Calculated properties

We ran r²SCAN on CoNiAs2 (space group #164) and found that its Co 3d contribution to N(EF) in states per eV per Co atom is 0.88, its Ni 3d contribution to N(EF) in states per eV per Ni atom is 0.57, its As 4s contribution to N(EF) in states per eV per As atom is 0.049 and its As 4p contribution to N(EF) in states per eV per As atom is 0.34.